Computed values

Ag2HgSnTeS3 (space group Cm, #8) by HSE06 with spin–orbit coupling → thermoelectric power of the undoped crystal along its lowest-resistivity direction at 600 K -99 μV K⁻¹, thermoelectric power of the undoped crystal along its lowest-resistivity direction at 900 K -47 μV K⁻¹, thermoelectric power of the undoped crystal along its second-best conducting axis at 600 K -473 μV K⁻¹, thermoelectric power of the undoped crystal along its second-best conducting axis at 900 K -334 μV K⁻¹, intrinsic thermopower along the third most conductive direction at 600 K -569 μV K⁻¹, intrinsic thermopower along the third most conductive direction at 900 K -390 μV K⁻¹
body-centered cubic magnesium metal by PBEsol+D3(BJ) → near-Fermi-level density of states (DOS, window half-width ≈ 0.2 eV) 0.401 states/eV per atom, Fermi-surface average of vF 10.92 10⁵ m/s, elastic stiffness coefficient c11 40.29 GPa, elastic stiffness coefficient c12 42.26 GPa, elastic stiffness coefficient c44 38.16 GPa
VMnFe2 (space group F-43m, #216) by r2SCAN with spin–orbit coupling → spin magnetization μ₀M 1.26 T
ZrHfSe4 (space group C2/m, #12) by HSE06 (remark: doubtful: it includes the strain energy of another functional's geometry) → formation energy -1.5 eV per atom
Cs2ThSnS4 (space group P2/m, #10) by r²SCAN → theoretical Eg 1.5 eV
Sc3IrPd2Al3 (space group P-62m) by r²SCAN → Sc 3d projected DOS at the Fermi level (states/eV per Sc atom) 0.90, Ir 5d projected DOS at the Fermi level (states/eV per Ir atom) 0.26, Pd 4d projected DOS at the Fermi level (states/eV per Pd atom) 0.14, Al 3p projected DOS at the Fermi level (states/eV per Al atom) 0.40
Hf2ZrIr6Pt3 (space group C2/m, #12), (001) plane strained biaxially by +1.5% by HSEsol → V/N 15 Å³/atom
TiRu (space group Pnma, #62) by SOGGA11 → near-Fermi-level density of states (DOS, window half-width ≈ 0.2 eV) 0.712 states/eV per atom
Mg3Au4Al7 (space group C2/m, #12) by r²SCAN → unscreened Drude plasma energy 5.62 eV, unscreened plasma energy (minimum over polarisation directions) 4.83 eV, lowest plasmon energy ħω_pl 14.65 eV, −ε1/ε2 at 633 nm 0.54, opaque-surface solar absorptance α_sol 27 %, luminous transmittance of a 10 nm thick film 16 %
stibiocolumbite (NbSbO4), hole carriers by HSE06 with spin–orbit coupling → Seebeck coefficient at 900 K and a carrier concentration of 1e+18 cm⁻³ 765 μV K⁻¹, Seebeck coefficient at 900 K and a carrier concentration of 1e+19 cm⁻³ 566 μV K⁻¹, Seebeck coefficient at 900 K and a carrier concentration of 1e+20 cm⁻³ 368 μV K⁻¹, Seebeck coefficient at 900 K and a carrier concentration of 1e+21 cm⁻³ 169 μV K⁻¹
double perovskite NaLa2IrO6, at T = 300 K by r²SCAN → lattice thermal conductivity κL in the a direction 2.9 W/m-K, lattice contribution to the b-axis thermal conductivity 3.0 W/m-K, lattice thermal conductivity along the c axis 3.0 W/m-K
Ti7NbN8 (space group Fm-3m, #225) by r²SCAN → unscreened Drude plasma energy 7.06 eV, lowest plasmon energy ħω_pl 2.90 eV, optical transparency window width ΔE above the plasmon 0.00 eV, −ε1/ε2 at 633 nm 4.6, opaque-surface solar absorptance α_sol 20 %, luminous transmittance of a 10 nm thick film 67 %